Computed values

* Cu2FeGaO4 (P-3m1): r2SCAN with spin–orbit coupling MAE/V 0.42 MJ/m³, magneto-crystalline anisotropy energy E_MCA 0.23 meV per magnetic atom
* SrBi2Ti2Nb2O12 (P-4m2): r²SCAN formation energy -2.6 eV per atom
* Ca8MgPt2 (C2/m): r²SCAN bulk resistivity times mean free path along the axis where the product is largest 28.1 ×10⁻¹⁶ Ω m²
* cubic rubidium tetrahydroborate (F-43m): HSE calculated minimum direct energy gap 7.45 eV, calculated band gap with SOC 7.34 eV
* Ti2FeIr2PdAl2 (P-4m2): PBEsol+DMFT largest lasting magnetic moment of any d shell in the paramagnetic regime 0.660 μ_B, maximum equal-time d-shell moment 1.783 μ_B, mass enhancement m*/m 1.557
* MgTe (R3m): GGA-PBEsol polycrystalline shear wave velocity 1.735 km/s, elastic-constant Debye temperature TD 180.6 K
* Fe3ZnC (R-3m): r²SCAN vibrational free energy at 50 K 54 meV/atom, vibrational free energy at 100 K 52 meV/atom, vibrational free energy at 200 K 40 meV/atom, vibrational free energy at 298 K 18 meV/atom, vibrational free energy at 600 K -85 meV/atom, vibrational free energy at 1000 K -279 meV/atom
* Sr4OCl6 (strontium oxide chloride) (P6_3mc), (11-20) face, terminated by Cl (out of SrCl2) over SrCl (out of SrCl2) and Sr2OCl2: r2SCAN+rVV10 Cl surface-atom displacement along the outward normal, referenced to the slab center -0.07 Å
* C8H7N5O2 (P-1): r2SCAN+rVV10 shear modulus μ 5.3 GPa, Young's modulus E 13.8 GPa, Poisson's coefficient ν 0.31, density 1.56 g/cm^3, bulk modulus under hydrostatic loading 11.2 GPa, AU 4.8
* Hf5Sn3 on Ga2AsP(110): r²SCAN energy per unit interface area 0.00 J m⁻²
* CoNi2 (I4_1/amd): r²SCAN shortest Co–Co bond length 2.41 Å, distance between the nearest cobalt and nickel atoms 2.43 Å, shortest Ni–Ni bond length 2.45 Å
* Nb8Ga3N4 (P-6m2): r²SCAN B0 202 GPa
* CuHg2GaSe4 (I-42m): r2SCAN+rVV10 calculated E_gap 0.0 eV
* NbHf2Se2Te4 (P3m1), with the lattice vectors of NbMo2Se2Te4: PBEsol+SOC D(E) averaged from about 0.2 eV below to about 0.2 eV above EF 0.783 states/eV per atom
* SrPbTeO6 (P312), on the lattice of SrSnTeO6: PBE0 calculated E_gap 4.6 eV
* KSrCa3Co8GaGe7 (I4mm): r2SCAN+rVV10 (remark: the magnetic order is undecided) largest local moment 0.70 μ_B, magnetisation μ0M 0.00 T, absolute spin polarisation at the Fermi level 0.00 %, lowest energy among non-FM spin configurations, referenced to FM -3 meV per magnetic atom
* Ca2Au3ZnSi4 (P-4m2): r²SCAN density 7.60 g/cm^3
* Sr3Pd2Al2 (Pbcm): r²SCAN Pd-site Vzz 10.5 ×10²¹ V/m², Pd quadrupolar asymmetry parameter ηQ 0.81, unsigned quadrupole coupling constant (QCC) of Pd 167 MHz, max. NQR freq. (Pd) 45.6 MHz
* Zr3AlC2 MAX phase (P6_3/mmc): r²SCAN density 5.61 g/cm^3, decomposition energy (negative if stable) 18 meV/atom, cohesion energy 6.84 eV per atom, N(EF) 0.26 per eV per atom; vs expt.: density = 5.77 g/cm³ (theoretical density from lattice parameters)
* La5Pd6 (Cmmm): r²SCAN small-sphere absorption in water over the 400–700 nm range 17 μm²/μm³, small-sphere absorption in water over the 700–1350 nm range 7.4 μm²/μm³
* YIn2Ga (P4/mmm): r²SCAN reflectance at a wavelength of 450 nm 69 %, reflectance at a wavelength of 550 nm 72 %, reflectance at a wavelength of 633 nm 68 %, reflectance at a wavelength of 650 nm 69 %
* CeCdPN (R-3m): r2SCAN shifted to the HSE06 gap calculated E_onset − Eg 0.26 eV, energy at which direct absorption first reaches 10 per micrometre 1.75 eV, direct contribution to the absorption coefficient at 589 nm 34 per μm, ideal solar cell efficiency for a 0.5 μm thick absorber with direct absorption only 25.6 %
* Rb3TeO4F (P-43m): r²SCAN shear modulus μ 11.0 GPa, Young's modulus E 29.1 GPa, Poisson's coefficient ν 0.32, density 3.78 g/cm^3, bulk modulus under hydrostatic loading 27.5 GPa, AU 0.68
* amorphous Hf2Si2O5N2, Ti on Hf's site, mean over sites: HSE (remark: this method failed its lab check in oxides; a learned potential made the glass) effective electron–electron correlation energy U (charge state -1) 1.38 eV